r²SCAN+rVV10 predicts that amorphous Zn65In35 oxide (remark: a learned potential made the glass) has a cv (harmonic, 500 K) of 0.491 J/g·K and a cv (harmonic, 600 K) of 0.504 J/g·K.